compound; theory; remark; work of separation [J/m²]; work of adhesion (at most twice the metal's surface energy) [J/m²]; contact angle [degrees]
HfSiO4(100) with a Pt(001) overlayer; r2SCAN+rVV10; this method failed a lab check: a work of adhesion's change between two substrates; 1.08; 1.08; 125